Simulation summary

We ran DFT-PBEsol on CrFe5Pd4 [Cmmm] (remark: doubtful: the cell and its end members may not have kept one structure) and found that its energy of mixing from Cr3Pd2 and Fe3Pd2 in the I4/mmm structure is 15.00 meV/atom.